[a learned potential, harmonic, at constant volume, on a structure that the potential relaxed and DFT didn't] NaCaP [F-43m]: lattice specific heat Cv at 298 K (harmonic phonons, ML potential) = 69.3 J/(mol K)
[PET-MAD, harmonic, at constant volume, on a structure that the potential relaxed and DFT didn't] Th2SiP6O21 [P21, #4]: lattice specific heat Cv at 298 K (harmonic phonons, ML potential) = 477 J/(mol K)
[a learned potential, harmonic, at constant volume, on a structure that the potential relaxed and DFT didn't] ordered Hf0.75Zr0.25H [Cmmm, #65], element: H: lattice specific heat Cv at 298 K (harmonic phonons, ML potential) = 26.0 J/(mol K)
[a learned potential, harmonic, at constant volume, on a structure that the potential relaxed and DFT didn't] SrPtSb [I41md, #109]: lattice specific heat Cv at 298 K (harmonic phonons, ML potential) = 72.6 J/(mol K)
[a learned potential, harmonic, at constant volume, on a structure that the potential relaxed and DFT didn't] CsTlSnBr6 [F-43m, #216], element: Tl: lattice specific heat Cv at 298 K (harmonic phonons, ML potential) = 218.7 J/(mol K)
[a learned potential, harmonic, at constant volume, on a structure that the potential relaxed and DFT didn't] BaBeSi3O8 [P3, #143], element: Ba: lattice specific heat Cv at 298 K (harmonic phonons, ML potential) = 200 J/(mol K)
[a learned potential, harmonic, at constant volume, on a structure that the potential relaxed and DFT didn't] Te7Se2O18 [C2, #5]: lattice specific heat Cv at 298 K (harmonic phonons, ML potential) = 524 J/(mol K)
[a learned potential, harmonic, at constant volume, on a structure that the potential relaxed and DFT didn't] Gd2OsIrH4 [Amm2, #38], element: H: lattice specific heat Cv at 298 K (harmonic phonons, ML potential) = 115.2 J/(mol K)
[a learned potential, harmonic, at constant volume, on a structure that the potential relaxed and DFT didn't] IF7 [Pmn21, #31]: lattice specific heat Cv at 298 K (harmonic phonons, ML potential) = 148.8 J/(mol K)
[PET-MAD, harmonic, at constant volume, on a structure that the potential relaxed and DFT didn't] AcOI [P4/nmm, #129]: lattice specific heat Cv at 298 K (harmonic phonons, ML potential) = 69.0 J/(mol K)
[a learned potential, harmonic, at constant volume, on a structure that the potential relaxed and DFT didn't] Pb5Bi3Te10 [P-3m1, #164]: lattice specific heat Cv at 298 K (harmonic phonons, ML potential) = 443 J/(mol K)
[a learned potential, harmonic, at constant volume, on a structure that the potential relaxed and DFT didn't] CsCdP [P4/nmm, #129]: lattice specific heat Cv at 298 K (harmonic phonons, ML potential) = 72.0 J/(mol K)